First-principles data

crystal	space group	case	functional	remark	result
CaPdCd	Pnma	(001) surface, 8.4 Å film	HSEsol	doubtful: it includes the strain energy of another functional's geometry	surface energy 1.00 J/m²
Zn3BeTe4	P-43m	Al on Zn's site	DD-RSH-CAM	-	transition level above valence band (+1/-1) 2.50 eV; transition level below conduction band (+1/-1) 0.65 eV
ordered Mg0.4Cd0.2Zn0.4Se	Imm2	-	r²SCAN+rVV10	-	volume 25.0 Å³ per atom
PbZn3S4	P-43m	-	HSE06	-	lattice constant a 5.723 Å; density 4.710 g/cm³; mean distance to the nearest neighbour 2.444 Å
NiAs-type ScTe	P6_3/mmc	uniaxial strain ∥ [11-20]: +3%, transverse dimensions constant	PET-MAD-S 1.6 (machine-learned potential)	-	lowest optical phonon at the zone centre (negative if imaginary) 113.3 cm⁻¹
TeSe2	C2	-	r²SCAN+rVV10	-	mean on site force constant (Te) 90 N/m; mean on site force constant (Se) 88 N/m
PdP2	C2/c	(110) surface, terminated by half a plane of P, with Pd beneath, from the bulk band edges	HSE06	-	surface ionization energy 4.95 eV
NiAlGe	F-43m	-	HSE06	-	lowest optical phonon at the zone centre (negative if imaginary) 211.7 cm⁻¹